Simulation summary

P63/mmc Cr2AlC(0001) on P63/mmc Zn(0001) by r²SCAN+rVV10 → work of separation W_sep 3.52 J/m^2, minimum atom–atom distance between film and substrate 2.42 Å, contact potential difference (CPD) 0.560 eV
WC-type MoP(0001)/tetragonal CdAs2(110) by r²SCAN+rVV10 (remark: this method failed a lab check: work of separation) → work of separation W_sep 3.64 J/m^2
non-crystalline Si0.54N0.46 (2.952 g/cc) by r²SCAN+rVV10 (remark: a learned potential made the glass) → harmonic vibrational heat capacity per unit mass at 100 K 0.182 J g⁻¹ K⁻¹, harmonic vibrational heat capacity per unit mass at 150 K 0.339 J g⁻¹ K⁻¹, harmonic vibrational heat capacity per unit mass at 200 K 0.479 J g⁻¹ K⁻¹, harmonic vibrational heat capacity per unit mass at 250 K 0.598 J g⁻¹ K⁻¹, harmonic vibrational heat capacity per unit mass at room temperature 0.696 J g⁻¹ K⁻¹, harmonic vibrational heat capacity per unit mass at 400 K 0.836 J g⁻¹ K⁻¹
monoclinic indium antimonate [No. 13] by DFT-r2SCAN → crystal density 6.89 g cm⁻³, decomposition energy (negative if stable) 10 meV/atom, cohesive energy per atom 4.43 eV/atom; vs lab value: InSbO4 (tetragonal, P42/mnm): density = 6.89 g/cm³ (calculated from lattice parameters)
tetragonal ordered Zr0.5Ti0.5N [No. 123] by DFT-r2SCAN (remark: metallic, and in good metals electrons carry most of the heat) → electron thermal conductivity ke at room temperature (WF law) 29 W m⁻¹ K⁻¹, Pugh ratio (K/G) 1.58, vl 8.89 km/s, transverse acoustic velocity 5.21 km/s, average sound velocity 5.78 km/s, T_Debye 775 K, κL,min 2.2 W m⁻¹ K⁻¹
tetragonal GaAgGeSe4 [No. 82] by r²SCAN and r²SCAN+rVV10 (remark: signs depend on the cell's orientation) → optical-phonon contribution to the Pockels tensor element r41 -1.49 pm/V, optical-phonon contribution to the Pockels tensor element r63 -0.43 pm/V, optical-phonon contribution to the Pockels tensor element r51 0.42 pm/V, optical-phonon contribution to the Pockels tensor element r13 0.22 pm/V
trigonal ZrGaSc2MgN5 [No. 156] by DFT-HSE06 → computed Eg 1.95 eV
monoclinic VTaSi6C8 [No. 6] by optB88-vdW → net spin moment 0.06 μB per atom
tetragonal ZnPb4SeTe4 [No. 139] by DFT (LDA) → electron effective mass 0.23 m_0
orthorhombic tellurium dioxide [No. 46] by DFT-HSE06 → net spin moment 0.00 μB per atom
trigonal Nb3PoBr7 [No. 156] by r²SCAN+rVV10 → computed energy band gap of an isolated layer 0.89 eV, computed SOC-included band gap Eg of the monolayer 0.82 eV
spinel CdY2Se4 by r²SCAN+rVV10 → average Bader charge of Y 1.98 e, average Bader charge of Cd 0.90 e, average Bader charge of Se -1.21 e
monoclinic Bi3Y6SbTe2 [No. 12] by r²SCAN+rVV10 → D(EF) with spin-orbit interaction 0.31 per eV per atom
BaCo2(PO4)2 [R-3] by r²SCAN+U → modulus of the cobalt nuclear quadrupole coupling e²Qq/h 108 MHz, position of the highest-frequency peak in the cobalt NQR spectrum 23.2 MHz, phosphorus electric field gradient (Vzz) -2.69 ×10²¹ V/m², asymmetry parameter η of the P EFG tensor 0.00
orthorhombic SnPtTe [No. 29], self-trapped hole polaron by DFT-r2SCAN (remark: no self-trapped carrier was found) → trapping energy E_trap 0.00 eV
Mo6Al7 [R-3m], +1% uniaxial strain along [0001] by DFT-PBEsol → volume per atom 14.7 Å³/atom